Within PET-OMat-S (machine-learned potential), monoclinic Al6NbW [C2/m] is found to have a unit cell volume of 249.1 Å³ and a number of formula units Z of 2.
Be4S5 [C2/c] was studied in r2SCAN, where its unit cell volume equals 549.4 Å³ and its number of formula units Z equals 4.
monoclinic ordered W0.5Mo0.5Te2 [P21/m] was studied in PBE+D3(BJ), where its unit cell volume equals 293.6 Å³ and its number of atoms in the cell equals 12.
Heusler InPd2Sc was studied in PET-OMAD-S (machine-learned potential), where its unit cell volume equals 272.4 Å³, its number of formula units Z equals 4 and its volume per atom equals 17.03 Å³.
rhombohedral N2PbTi [R-3m] was studied in PBE, where its unit cell volume (hexagonal axes) equals 159.0 Å³ and its number of formula units Z equals 3.
orthorhombic AlGaIn2Sb4 [Pmm2] was studied in PBE, where its unit cell volume equals 267.9 Å³, its number of formula units Z equals 1 and its volume per atom equals 33.48 Å³.
tetragonal CeCu2GeSi [I4mm] was studied in PBEsol, where its unit cell volume equals 162.9 Å³ and its number of formula units Z equals 2.
Within PBEsol, Mg2Si [Fm-3m] is found to have a unit cell volume (Z = 4) of 253.0 Å³ and a volume per atom of 21.08 Å³.
hexagonal MoN2Ti [P-6m2] was studied in PBE, where its unit cell volume (Z = 2) equals 79.50 Å³ and its volume per atom equals 9.938 Å³.
Within PET-OMat-S (machine-learned potential), Ag6S2HCl [C2] is found to have a unit cell volume (20 atoms) of 402.4 Å³.
Within PBE, PbSrTi2O6 [P4/mmm] is found to have a unit cell volume (10 atoms) of 123.8 Å³.
monoclinic Ir4MnRu [P2/m] was studied in PBEsol, where its unit cell volume (6 atoms) equals 80.93 Å³.
Within rVV10, monoclinic Nb2PtTe6 [C2/m] is found to have a unit cell volume (Z = 2) of 508.8 Å³.
cubic AgSbSn [F-43m] was studied in r²SCAN+rVV10, where its unit cell volume equals 310.4 Å³ and its number of atoms in the cell equals 12.
Within r²SCAN+rVV10, tetragonal MgSrTe2 [P4/mmm] is found to have a unit cell volume (4 atoms) of 129.4 Å³.
Within PBEsol, tetragonal HSn [P42/mmc] is found to have a unit cell volume of 63.40 Å³, a number of formula units Z of 2 and a volume per atom of 15.85 Å³.
Within SG4, monoclinic C5Mo6 [C2/m] is found to have a unit cell volume of 241.8 Å³, a number of formula units Z of 2 and a volume per atom of 10.99 Å³.
Within r2SCAN, orthorhombic CaIn5Pd2 [Immm] is found to have a unit cell volume of 366.9 Å³, a number of atoms in the cell of 16 and a volume per atom of 22.93 Å³.
triclinic N31PSi16Zn16 [P1] was studied in r²SCANh, where its unit cell volume (Z = 1) equals 668.8 Å³ and its volume per atom equals 10.45 Å³.
NaH [Fm-3m] was studied in PBE, where its unit cell volume (Z = 4) equals 113.2 Å³.
monoclinic Li2NbO6Ta [C2] was studied in SevenNet-l3i5 (machine-learned potential), where its unit cell volume equals 253.6 Å³, its number of formula units Z equals 2 and its volume per atom equals 12.68 Å³.
Within r²SCANh, triclinic O48Pb15Sb8Tm8Zn [P1] is found to have a unit cell volume (80 atoms) of 1113 Å³ and a volume per atom of 13.91 Å³.
rhombohedral HgPbS2 [R-3m] was studied in PBEsol, where its unit cell volume (hexagonal axes) equals 273.9 Å³ and its number of atoms in the cell equals 12.
rhombohedral GeLi2Pt3 [R-3m] was studied in r2SCAN, where its unit cell volume (hexagonal axes, Z = 3) equals 291.1 Å³.